Simulation summary

We ran DFT-r2SCAN on CaMg₇Al₅ (Imm2) and found that its width of hyperbolic range is 0.00 eV and its mean interband ε2 from 800 to 2500 nm is 76.
We ran DFT-r2SCAN on Pt₄CuZn (P4/mmm) and found that its width of hyperbolic range is 0.00 eV and its mean interband ε2 from 800 to 2500 nm is 37.
We ran DFT-r2SCAN on YMg₃Cu₈ (R3m) and found that its width of hyperbolic range is 0.00 eV and its mean interband ε2 from 800 to 2500 nm is 49.
We ran DFT-r2SCAN on Au₆Zn₁₂Sn (R3̄m) and found that its width of hyperbolic range is 0.00 eV and its mean interband ε2 from 800 to 2500 nm is 73.
When InTiS₂ (R3̄m) is calculated with DFT-r2SCAN, the width of hyperbolic range is 0.33 eV and the mean interband ε2 from 800 to 2500 nm is 21.
We ran DFT-r2SCAN on Mg₆Rh₅Pd (Cmmm) and found that its width of hyperbolic range is 0.00 eV and its mean interband ε2 from 800 to 2500 nm is 18.
We ran DFT-r2SCAN on Ca₃Pt₂Sn₇ (Cmmm) and found that its width of hyperbolic range is 0.00 eV and its mean interband ε2 from 800 to 2500 nm is 34.
When Zr8C4ON3 (R-3m) is calculated with DFT-r2SCAN, the width of hyperbolic range is 0.00 eV and the mean interband ε2 from 800 to 2500 nm is 18.